At the r2SCAN level, GeH₃Rb in R3m shows an atomic volume of 18.3 Å3/atom. At the r2SCAN level, beta-Li₃O₄V shows a high-frequency relative permittivity of 3.06, a lowest zone-center optical phonon frequency of 145 cm⁻¹, a highest zone-centre vibrational frequency including the LO shift of 941 cm⁻¹ and a mean infrared-active phonon frequency of 449 cm⁻¹. According to HSE06, Cs₂Po in P6̄2m has a computed direct band gap of 1.88 eV. At the r2SCAN+rVV10 level, CI₃Pa in C2/m shows a mass per unit volume of 6.31 g cm⁻³, an E_coh of 4.45 eV atom⁻¹ and a N(E_F) of 0.226 per eV per atom. At the r2SCAN level, Al₄AsP₃ in P4̄m2 shows a directionally averaged hole effective mass (harmonic mean) of 0.364 m0. At the PBE level, CIrLa in P2₁3 shows a mass per unit volume of 11.17 g cm⁻³, a formation energy with respect to competing phases of 221 meV per atom, an E_coh of 6.71 eV atom⁻¹ and a N(E_F) of 0.50 per eV per atom. At the r2SCAN+rVV10 level, Cs2NiGeCl6 in Fm-3m shows an atomic volume of 25.9 Å3/atom. At the PBE+D3(BJ) level, Si2N2O in Cmc21 (at 12 GPa) shows an effective mass of electrons of 0.50 m0. According to r2SCAN, AgK₃O₆Ti₂ in Amm2 has a mass per unit volume of 3.78 g cm⁻³ and an E_coh of 4.98 eV atom⁻¹. At the r2SCAN level, as-grown Si:Al (Al concentration 10^18.15 cm⁻³, growth at 1200 °C) shows a common logarithm of the number of holes per cubic centimeter of 18.07, a log₁₀(solubility/cm⁻³) of 19.92 and a dopant supersaturation of -0.652 eV. At the PBE level, CSi7 in R3m shows an atomic volume of 17.9 Å3/atom. According to HSE06, AlF₆KRb₂ in I4̄ has a ΔE_f of -3.26 eV atom⁻¹. According to PBE+D3(BJ), a two-dimensional structure of InS in P6₃/mmc (1-layer-thick film) has a cleavage energy of 0.29 J/m². According to r2SCAN+rVV10, CuHgSeTeTl in Pnma has a mass per unit volume of 8.44 g cm⁻³, a formation energy with respect to competing phases of 73 meV per atom and an E_coh of 2.68 eV atom⁻¹. According to PBEsol, α-ClCs in Pm3̄m has a bulk modulus B_0 of 19 GPa. Experiment gives it a bulk modulus of 18.27 GPa (ClCs structure, 298 K, from single-crystal elastic constants). At the a test of r2SCAN's magnetic order (no splitting calculated) level, Gd₅O₁₂Ru₂ in C2/m shows an average altermagnetic splitting ⟨ΔE⟩ from HSE06 of 0.000 eV. At the G0W0 with spin-orbit coupling level, AsI₅La₂Li₂ in Cmmm shows a computed band gap of 0.64 eV. At the PBEsol level, AgCuSn₂ in P3m1 (remark: without LO-TO splitting) shows a highest optical phonon frequency at Γ of 189 cm⁻¹. At the PBEsol level, Co₃O₄ in Fd3̄m shows a highest spin moment of any atom of 2.184 Bohr magnetons. In the lab, it shows an ordered moment of 3.25 μB (for Co, 4.2 K, Co2+ site). According to HSE06+D3, BaCd₂I₆ in P3̄m1 has a computed direct band gap of 3.31 eV, a mass per unit volume of 5.47 g cm⁻³ and a formation energy with respect to competing phases of 100 meV per atom. According to PBEsol, half-Heusler LuNiSb in F-43m has a ΔE_f of -0.90 eV atom⁻¹. According to PBEsol, CNVW in R3m has a frequency of the lowest Γ-point optical mode (negative values denote imaginary frequencies) of 192.1 cm⁻¹. At the LDA level, a silicon substitutional on boron (Si_B) in calcite-type AlBO₃ (1/8 substitution) shows a total spin moment per cell of 1 Bohr magnetons and a highest spin moment of any atom of 0.425 Bohr magnetons. According to LDA, a two-dimensional structure of IPPbSr (bilayer, 180° twist, Pb on top of P) has an interlayer binding energy of the bilayer of 0.201 J/m².